GGA-PBEsol run on Cs4UO5 (space group I4/m) finished: unit-cell volume (20 atoms) = 509.2 Å³
r2SCAN meta-GGA run on trigonal Ac₂O₃ (actinium oxide) (space group P-3m1, No. 164) finished: unit-cell volume (5 atoms) = 91.64 Å³
TPSS run on Mn2CoNi (space group P4/mmm) finished: unit-cell volume = 47.15 Å³, number of formula units Z = 1
DFT-LDA run on rhombohedral MgCN₂ (magnesium cyanamide) (space group R-3m, No. 166) finished: unit-cell volume (hexagonal axes, Z = 3) = 125.3 Å³